| crystal | space group | case | theory | CO adsorption energy E_ads calculated within the random-phase approximation (RPA) [eV] |
|---|---|---|---|---|
| monoclinic CaNiRa | P21/m, No. 11 | (010) face | RPA, on RPBE's structures | -1.70 |